{"formula": "LaYV2O8", "sg": "I-4m2", "xc": "r2SCAN", "effective e33 along the optimum direction [C/m²]": 0.02, "highest longitudinal piezoelectric charge constant d [pC/N]": 0.5, "largest shear piezoelectric modulus d [pC/N]": 1.7, "absolute value of the hydrostatic piezoelectric charge coefficient [pC/N]": 0.0, "largest longitudinal piezoelectric voltage constant [mV m/N]": 4.4, "maximum piezoelectric coupling k² for the thickness mode [%]": 0.0}
{"formula": "tetragonal SrCaFe2As2F2", "sg": "P4mm", "xc": "r²SCAN and PBEsol+U", "effective e33 along the optimum direction [C/m²]": 0.17, "highest longitudinal piezoelectric charge constant d [pC/N]": 1.7, "largest shear piezoelectric modulus d [pC/N]": 4.2, "absolute value of the hydrostatic piezoelectric charge coefficient [pC/N]": 0.5, "largest longitudinal piezoelectric voltage constant [mV m/N]": 8.8, "maximum piezoelectric coupling k² for the thickness mode [%]": 0.1}